hcp Zn; vdW-DF-C09; unit-cell volume (2 atoms): 26.64 Å³
In₅PAs₄ (Imm2, #44); r2SCAN; unit cell volume: 558.5 Å³; number of formula units Z: 2
Na₂PNO₆ (Pm, #6); SevenNet-0 (machine-learned potential); cell volume (Z = 1): 146.3 Å³
YFeWO6 (Pna21); r²SCAN+U; cell volume V: 418.0 Å³; number of formula units Z: 4
Ti4FeNi (P4/mmm); PBEsol; unit-cell volume: 83.13 Å³; number of atoms in the cell: 6; volume per atom: 13.86 Å³
ZnK₆Se₄ (P6₃mc, #186); r2SCAN; unit cell volume: 710.6 Å³; number of formula units Z: 2; volume per atom: 32.30 Å³
NdScTe3 (Cmcm); r2SCAN; volume of the unit cell: 615.6 Å³; number of formula units Z: 4; volume per atom: 30.78 Å³
GaNbS4 (R-3m); PBEsol; cell volume (hexagonal axes, Z = 3): 335.7 Å³
rutile GeO₂ (P4₂/mnm, #136); rigid-ion Morse (force field); cell volume: 56.43 Å³; number of formula units Z: 2
AlGa₄N₃Sb₂ (R3m, #160); HISS; volume of the conventional unit cell (hexagonal axes, Z = 3): 494.7 Å³; volume per atom: 16.49 Å³
SnTiBa₂Se₆ (Fm3̄m, #225); LDA; cell volume V (40 atoms): 1060 Å³
Ni₃Pt₃Fe₂ (Pmmm, #47); EAM (force field); unit cell volume (8 atoms): 97.09 Å³